Simulation summary

[r²SCAN] LiSc2Mg3Pt2 in P-4m2: volume of the unit cell = 141.4 Å³, number of atoms in the cell = 8, volume per atom = 17.67 Å³
[r²SCAN] VIr5Ga4 in P4/mmm: volume of the unit cell (10 atoms) = 138.5 Å³
[mBEEF] InGa2AlSb2As2 in Cm (remark: doubtful: the cell isn't fully relaxed): volume of the unit cell = 435.6 Å³, number of formula units Z = 2
[r2SCAN+rVV10] Mg5As2Te2 in P-3m1: volume of the unit cell = 234.6 Å³, number of formula units Z = 1, volume per atom = 26.07 Å³
[r²SCAN] Ga3Al2P3Sb2 in Imm2: volume of the unit cell = 469.8 Å³, number of atoms in the cell = 20, volume per atom = 23.49 Å³
[r2SCAN+rVV10] C10H18CaO5 in P-1: volume of the unit cell = 576.0 Å³, number of atoms in the cell = 68
[rVV10] cubic yttrium oxide in Ia-3: volume of the unit cell (80 atoms) = 1223 Å³
[PBEsol] beryllium zinc telluride (BeZn3Te4) in P-43m: volume of the unit cell = 211.3 Å³, number of formula units Z = 1
[r²SCAN] lithium nickel oxide (Li2Ni3O5) in R-3m: volume of the unit cell (hexagonal axes) = 254.1 Å³, number of atoms in the cell = 30
[r²SCAN] intermetallic PtFe in Pm-3m (remark: not the ground state): volume of the unit cell (2 atoms) = 28.40 Å³, volume per atom = 14.20 Å³
[PBEsol] indium gallium antimonide (InGaSb2) in P3m1: volume of the unit cell = 379.4 Å³, number of formula units Z = 3
[HSE12s] lanthanum copper zinc germanide (LaCuZn2Ge) in Fmm2: volume of the unit cell = 387.2 Å³, number of formula units Z = 4, volume per atom = 19.36 Å³
[PBEsol] MoNbSi3C5 in Cm: volume of the unit cell = 231.0 Å³, number of formula units Z = 2
[SevenNet-0 (machine-learned potential)] potassium tantalum ruthenium oxide (K2TaRuO6) in Fm-3m (remark: not the ground state): volume of the unit cell (40 atoms) = 506.3 Å³
[PBEsol] Na5HF4 in C2/m: volume of the unit cell (Z = 2) = 252.7 Å³
[LDA] La2Se2HF in P-6m2: volume of the unit cell = 115.6 Å³, number of atoms in the cell = 6